First-principles data

cubic Li3Sb(111) on a trigonal SrMg2Bi2(0001) substrate by r2SCAN+rVV10 with HSE06 band edges → VBM of the film relative to the substrate -0.596 eV, CBM of the film relative to the substrate -0.132 eV
TaNbCo8Cu2 in P-4m2, superlattice with a 2 + 2 repeat by r²SCAN → average volume per atom 12.1 Å^3/atom